Computed values

Formula & Space group & Case & Functional & Remark & Electronic heat capacity coefficient [mJ/(mol K²)] & measured \\
\hline
CaRhCoP$_{2}$ & I-4m2 & sheared by +4.5% between the [110] and [001] axes & PBEsol+DMFT & - & 11.315 & - \\
Zr3IrCo2 & P-3m1 & - & PBEsol+DMFT & not the ground state & 28.044 & - \\
Be$_{5}$Fe & F-43m & uniaxial strain ∥ [001]: -3% & PBEsol+DMFT & - & 23.526 & - \\
Co$_{4}$PdNi & P3m1 & - & PBEsol+DMFT & - & 92.82 & - \\
PdPtBr6 & R-3 & - & PBEsol+DMFT & - & 24.680 & - \\
V$_{5}$RhIn$_{2}$ & P-4m2 & - & PBEsol+DMFT & - & 13.744 & - \\
IrNiSi & P42/mmc & - & PBEsol+DMFT & - & 2.838 & - \\
CaPtPdGe$_{2}$ & I-4m2 & - & PBEsol+DMFT & - & 5.855 & - \\
Ir2CoGe4 & C2/m & - & PBEsol+DMFT & - & 8.687 & - \\
Sc$_{2}$Co & I4/mcm & - & PBEsol+DMFT & - & 9.249 & - \\
Ti$_{2}$ZnGa & P4/mmm & (001)-plane biaxial strain: +2.4% & PBEsol+DMFT & - & 12.340 & - \\
A15 Nb & - & - & PBEsol+DMFT & - & 3.632 & Nb (Im-3m): Sommerfeld coefficient = 7.9 mJ/(mol K²) (low-temperature calorimetry) \\
Hf$_{2}$TiCrN$_{4}$ & Imma & - & PBEsol+DMFT & - & 26.048 & - \\
Mo$_{4}$CoGaS$_{8}$ & F-43m & - & PBEsol+DMFT & - & 59.29 & - \\
LaTiRh2Zn & I-4m2 & - & PBEsol+DMFT & - & 7.720 & - \\
RhPd$_{2}$Pt$_{2}$ & C2/m & lattice fixed to that of RhNi$_{2}$Pt$_{2}$ & PBEsol+DMFT & - & 20.130 & - \\